Simulation summary

formula; symmetry; theory; result
Ti2Mo2C3; R-3m; DFT-PBEsol; "conventional cell volume (hexagonal axes) 235.5 Å³; number of atoms in the cell 21"
PdRb2Br3F; Amm2; r²SCAN+rVV10; conventional cell volume (14 atoms) 418.3 Å³
silver subfluoride (Ag2F); P-3m1; DFT-PBEsol; "conventional cell volume 43.00 Å³; number of atoms in the cell 3"
Cs2TlAs4P3; Cc; r²SCAN+rVV10; "conventional cell volume 1309 Å³; number of atoms in the cell 40"
intermetallic Sr3Ca3Au2Zn2; Amm2; DFT-PBEsol; "conventional cell volume 591.0 Å³; number of formula units Z 2"
CuPt-ordered AlGaAs2; -; r²SCANh; "conventional cell volume (hexagonal axes) 272.3 Å³; number of formula units Z 3"
NbIrCu; Pnma; DFT-r2SCAN; "conventional cell volume (12 atoms) 178.6 Å³; volume per atom 14.88 Å³"
tin dioxide; Fd-3m; PET-OMAD-S (machine-learned potential); "conventional cell volume 689.0 Å³; number of atoms in the cell 24"
NaLaZr2O6; Amm2; DFT-PBEsol; "conventional cell volume 277.8 Å³; number of atoms in the cell 20; volume per atom 13.89 Å³"
Al2Tl2Li4SeS7; P1; SevenNet-0 (machine-learned potential); conventional cell volume (16 atoms) 365.6 Å³
gallane; Fd-3m; AM05; "conventional cell volume 806.3 Å³; number of atoms in the cell 64"
lithium scandium bismuth oxide (LiSc2BiO6); R3; PET-OMAD-S (machine-learned potential); conventional cell volume (hexagonal axes, 30 atoms) 356.5 Å³
Ga3AlAs3Sb; R3m; DFT (LDA); "conventional cell volume (hexagonal axes, 24 atoms) 567.4 Å³; volume per atom 23.64 Å³"
intermetallic RuCu; R-3m; DFT-PBEsol; "conventional cell volume (hexagonal axes) 75.63 Å³; number of formula units Z 3; volume per atom 12.60 Å³"
HfNb2RuN4; P3m1; MS0; conventional cell volume (8 atoms) 87.25 Å³
K4BN2Cl; P63/mmc; DFT-r2SCAN; conventional cell volume (Z = 2) 450.9 Å³